Within r2SCAN+D4, P2S8 in C2/c is found to have a unit cell volume of 1022 Å³ and a number of atoms in the cell of 40.

Within r2SCAN, Be1 Ge2 Sb2 in C2/m, No. 12 is found to have a volume of the conventional unit cell of 992.8 Å³ and a number of formula units Z of 8.

Au5Cu3Sn8 intermetallic in P-3m1, No. 164 was studied in PBEsol, where its unit-cell volume equals 333.1 Å³ and its number of atoms in the cell equals 16.

Within r2SCAN+rVV10, BeCl2·4H2O in P2_1/c, No. 14 is found to have a volume of the unit cell (60 atoms) of 639.0 Å³ and a volume per atom of 10.65 Å³.

the lanthanum aluminum germanide La3Al2Ge4 in C2/m, No. 12 was studied in PBEsol, where its conventional cell volume (Z = 2) equals 405.3 Å³.

Within vdW-DF3-opt1, the thallium silver aluminum fluoride TlAgAlF5 in Imm2, No. 44 is found to have a cell volume (Z = 2) of 272.3 Å³.

the sodium barium copper sulfide NaBa2Cu3S5 in C2/m, No. 12 was studied in PBEsol, where its cell volume equals 900.7 Å³ and its number of atoms in the cell equals 44.

Within r2SCAN, BaSrPdF6 in Aea2 is found to have a conventional cell volume of 606.6 Å³ and a number of formula units Z of 4.

HgSiN2 in R3m was studied in PBEsol, where its conventional cell volume (hexagonal axes, Z = 3) equals 148.5 Å³ and its volume per atom equals 12.38 Å³.

Within PBEsol, ZrNbC2 in R-3m is found to have a cell volume (hexagonal axes) of 141.5 Å³ and a number of formula units Z of 3.

Within PBE, Si1 Sn1 in Pm-3m, No. 221 is found to have a volume of the unit cell of 42.92 Å³, a number of formula units Z of 1 and a volume per atom of 21.46 Å³.

Cu3In4Sn intermetallic in P4mm, No. 99 was studied in r2SCAN, where its cell volume V equals 157.4 Å³ and its number of formula units Z equals 1.

MgAlGeN3 in Pna21 was studied in r2SCAN, where its cell volume equals 540.5 Å³, its number of formula units Z equals 8 and its volume per atom equals 11.26 Å³.

Within MACE-MPA-0+D3(BJ) (machine-learned potential), the magnesium zinc cadmium oxide Mg2Zn3Cd3O8 in Pm, No. 6 is found to have a volume of the unit cell of 217.8 Å³ and a number of formula units Z of 1.

Within vdW-DF-cx, HfZrTi2O8 in P2 is found to have a unit-cell volume of 134.1 Å³, a number of formula units Z of 1 and a volume per atom of 11.17 Å³.

Within r2SCAN, ZrMo2O8 in P-3m1 is found to have a volume of the unit cell (11 atoms) of 184.1 Å³ and a volume per atom of 16.74 Å³.

Within r2SCAN+rVV10, H1 O2 Sc1 in Pnma, No. 62 is found to have a conventional cell volume of 167.8 Å³ and a number of formula units Z of 4.

Within PBEsol, the strontium calcium selenide SrCaSe6 in P-4, No. 81 is found to have a unit cell volume of 189.2 Å³ and a number of formula units Z of 1.

Within SG4, AgPt2CoAl4 intermetallic in Cmmm, No. 65 is found to have a cell volume (16 atoms) of 222.6 Å³.

Al1 Ga3 N3 P1 in Cm, No. 8 was studied in r2SCAN, where its unit-cell volume (Z = 2) equals 209.8 Å³.

Pt2GeSi in P21/c was studied in PET-OMAD-S (machine-learned potential), where its volume of the unit cell equals 248.2 Å³ and its number of formula units Z equals 4.

CoMnNi4 in Pm was studied in r2SCAN, where its unit cell volume (Z = 1) equals 66.38 Å³.

Pd6NiSn in P4/mmm was studied in PBEsol, where its volume of the unit cell (8 atoms) equals 117.1 Å³.

Within PBE, the magnesium zinc telluride MgZnTe2 in P3m1, No. 156 is found to have a unit cell volume of 128.1 Å³ and a number of atoms in the cell of 4.